Calculated properties

potassium enneahydridorhenate (K₂ReH₉) [P6̄2m], conduction electrons by HSE06 + spin-orbit coupling => S (900 K, doping 1e+18 cm⁻³) -821 μV/K, S (900 K, doping 1e+19 cm⁻³) -622 μV/K, S (900 K, doping 1e+20 cm⁻³) -424 μV/K, S (900 K, doping 1e+21 cm⁻³) -222 μV/K
LaAlTeO₆ [P3̄1c], conduction electrons by HSE06 + spin-orbit coupling => S (900 K, doping 1e+18 cm⁻³) -596 μV/K, S (900 K, doping 1e+19 cm⁻³) -398 μV/K, S (900 K, doping 1e+20 cm⁻³) -212 μV/K, S (900 K, doping 1e+21 cm⁻³) -86 μV/K
Na₂HgPb [F4̄3m], valence-band holes by r²SCAN + spin-orbit coupling (remark: The undoped crystal's own electrons and holes change the coefficient by 10 μV/K or more up to 10²⁰ per cm³ at 300 K, up to 10²¹ at 600 K and up to 10²¹ at 900 K, and the second set's often at heavier doping and lower temperature too. Those values, of which some even have their sign reversed, hang on the overlap, and on giving electrons and holes the same relaxation time. r2SCAN can close a real gap. HSE06 gives these bands no gap) => S (900 K, doping 1e+18 cm⁻³) -47 μV/K, S (900 K, doping 1e+19 cm⁻³) -47 μV/K, S (900 K, doping 1e+20 cm⁻³) -43 μV/K, S (900 K, doping 1e+21 cm⁻³) 20 μV/K
La₄Ga₂O₉ cuspidine, valence-band holes by hybrid DFT (HSE06) (remark: The holes are so heavy that they may hop rather than move in bands, which the calculation assumes) => S (900 K, doping 1e+18 cm⁻³) 851 μV/K, S (900 K, doping 1e+19 cm⁻³) 653 μV/K, S (900 K, doping 1e+20 cm⁻³) 454 μV/K, S (900 K, doping 1e+21 cm⁻³) 256 μV/K
defect chalcopyrite HgAl₂Se₄ [I4̄], conduction electrons by r²SCAN + spin-orbit coupling => S (900 K, doping 1e+18 cm⁻³) -449 μV/K, S (900 K, doping 1e+19 cm⁻³) -258 μV/K, S (900 K, doping 1e+20 cm⁻³) -119 μV/K
RbZn₄P₃ [P4/mmm], conduction electrons by HSE06 + spin-orbit coupling => S (900 K, doping 1e+18 cm⁻³) -476 μV/K, S (900 K, doping 1e+19 cm⁻³) -316 μV/K, S (900 K, doping 1e+20 cm⁻³) -125 μV/K
CaSc2O4 [Pnma], electrons by HSE06 + spin-orbit coupling => S (900 K, doping 1e+18 cm⁻³) -642 μV/K, S (900 K, doping 1e+19 cm⁻³) -444 μV/K, S (900 K, doping 1e+20 cm⁻³) -250 μV/K, S (900 K, doping 1e+21 cm⁻³) -88 μV/K
SrCaSi [Pnma], valence-band holes by r²SCAN + spin-orbit coupling (remark: The undoped crystal's own electrons and holes change the coefficient by 10 μV/K or more up to 10¹⁸ per cm³ at 600 K and up to 10¹⁹ at 900 K, and the second set's often at heavier doping and lower temperature too. Those values, of which some even have their sign reversed, hang on the gap, and on giving electrons and holes the same relaxation time. r2SCAN usually makes a gap too narrow) => S (900 K, doping 1e+18 cm⁻³) -166 μV/K, S (900 K, doping 1e+19 cm⁻³) 400 μV/K, S (900 K, doping 1e+20 cm⁻³) 335 μV/K, S (900 K, doping 1e+21 cm⁻³) 155 μV/K
ordered Cd₀.₅Zn₀.₅Te₀.₅Se₀.₅ [Cc], valence-band holes by r²SCAN + spin-orbit coupling => S (900 K, doping 1e+18 cm⁻³) 637 μV/K, S (900 K, doping 1e+19 cm⁻³) 442 μV/K, S (900 K, doping 1e+20 cm⁻³) 254 μV/K, S (900 K, doping 1e+21 cm⁻³) 106 μV/K
cubic perovskite CsCdF3 [Pm-3m], holes by r²SCAN + spin-orbit coupling => S (900 K, doping 1e+18 cm⁻³) 788 μV/K, S (900 K, doping 1e+19 cm⁻³) 590 μV/K, S (900 K, doping 1e+20 cm⁻³) 391 μV/K, S (900 K, doping 1e+21 cm⁻³) 193 μV/K
Cd₂ZnO₃ [Imm2], valence-band holes by HSE06 + spin-orbit coupling => S (900 K, doping 1e+18 cm⁻³) 798 μV/K, S (900 K, doping 1e+19 cm⁻³) 611 μV/K, S (900 K, doping 1e+20 cm⁻³) 414 μV/K, S (900 K, doping 1e+21 cm⁻³) 222 μV/K
beta-NaVO3 [Pnma], electrons by HSE06 + spin-orbit coupling (remark: The electrons are so heavy that they may hop rather than move in bands, which the calculation assumes) => S (900 K, doping 1e+18 cm⁻³) -871 μV/K, S (900 K, doping 1e+19 cm⁻³) -673 μV/K, S (900 K, doping 1e+20 cm⁻³) -475 μV/K, S (900 K, doping 1e+21 cm⁻³) -275 μV/K
Sr4As2O [I4/mmm], electrons by HSE06 + spin-orbit coupling => S (900 K, doping 1e+18 cm⁻³) -502 μV/K, S (900 K, doping 1e+19 cm⁻³) -307 μV/K, S (900 K, doping 1e+20 cm⁻³) -137 μV/K
MgTiN2 [R-3m], holes by HSE06 + spin-orbit coupling => S (900 K, doping 1e+18 cm⁻³) 659 μV/K, S (900 K, doping 1e+19 cm⁻³) 466 μV/K, S (900 K, doping 1e+20 cm⁻³) 275 μV/K, S (900 K, doping 1e+21 cm⁻³) 132 μV/K
Ba2Ta2O7 [Imma], electrons by r²SCAN + spin-orbit coupling => S (900 K, doping 1e+18 cm⁻³) -637 μV/K, S (900 K, doping 1e+19 cm⁻³) -440 μV/K, S (900 K, doping 1e+20 cm⁻³) -252 μV/K, S (900 K, doping 1e+21 cm⁻³) -103 μV/K
barium copper tin sulfide (BaCu₂SnS₄) [P3₁21], valence-band holes by HSE06 + spin-orbit coupling => S (900 K, doping 1e+18 cm⁻³) 681 μV/K, S (900 K, doping 1e+19 cm⁻³) 483 μV/K, S (900 K, doping 1e+20 cm⁻³) 289 μV/K, S (900 K, doping 1e+21 cm⁻³) 123 μV/K